Simulation summary

At the DFT-PBEsol level, Cd3Mg3S4Se2 (P3m1) shows a hole effective mass (harmonic mean over directions) of 0.536 mₑ, a polycrystalline shear modulus in the Voigt-Reuss-Hill approximation of 16.29 GPa, a VRH-averaged elastic modulus E of 44.52 GPa, an elastic stiffness constant C11 of 79.31 GPa and an elastic stiffness constant C12 of 47.43 GPa.

According to WC, TiPdGe (F-43m) has a hole effective mass (harmonic mean over directions) of 0.836 mₑ.

At the DFT-PBEsol level, ordered La2Se2.5S0.5 (P-1) shows a hole effective mass (harmonic mean over directions) of 0.972 mₑ, a polycrystalline shear modulus in the Voigt-Reuss-Hill approximation of 17.92 GPa, a VRH-averaged elastic modulus E of 46.99 GPa, an isotropic Poisson ratio (VRH) of 0.311 and an isotropic aggregate V_P of 3.622 km s⁻¹.

According to LAK, scheelite-type CaMoO4 (I41/a) (+1.6% biaxial strain in the (100) plane) has a hole effective mass (harmonic mean over directions) of 2.172 mₑ, an elastic strain energy of 3.202 meV per atom and a mean in-plane stress σ_∥ (positive = tensile) of 2.349 GPa.

At the DFT (LDA) level, K3AuI2 (I4/mmm) (remark: doubtful) shows a hole effective mass (harmonic mean over directions) of 4.247 mₑ.

At the AM05 level, LiAgIn2Se4 (I-4) (+1% biaxial strain in the (100) plane) shows a hole effective mass (harmonic mean over directions) of 0.353 mₑ.

At the DFT-r2SCAN level, Fr2K6Te3Se (Fmm2) shows a hole effective mass (harmonic mean over directions) of 1.807 mₑ.

According to r2SCAN+D3(BJ), ordered Al0.5Ga0.5SbO4 (P2) (remark: doubtful) has a hole effective mass (harmonic mean over directions) of 4.082 mₑ.

At the DFT-r2SCAN level, alpha-SrSiO3 (remark: doubtful) shows a hole effective mass (harmonic mean over directions) of 4.256 mₑ.

According to HLE17, face-centered cubic Ar (remark: doubtful: the result may owe much to the strain of another method's geometry) has a hole effective mass (harmonic mean over directions) of 5.134 mₑ.

At the r2SCAN-L level, CdZn4S2Se3 (I-4m2) shows a hole effective mass (harmonic mean over directions) of 0.334 mₑ.

At the DFT-PBEsol level, ordered Hf0.75Zr0.25O2 (P-4m2) (-1% biaxial strain in the (001) plane) (remark: doubtful) shows a hole effective mass (harmonic mean over directions) of 1.193 mₑ.

According to DFT (LDA), C6H8As2O4S (P21/m) has a hole effective mass (harmonic mean over directions) of 0.704 mₑ.

At the DFT (LDA) level, LaGaSe2 (Pmc21) shows a hole effective mass (harmonic mean over directions) of 0.351 mₑ.

According to r2SCAN+D3(BJ)-ATM, CaCu2SiTe4 (I-42m) has a hole effective mass (harmonic mean over directions) of 0.509 mₑ.

At the r2SCAN+D3(BJ) level, SeOH2 (Pca21) (remark: doubtful) shows a hole effective mass (harmonic mean over directions) of 3.261 mₑ.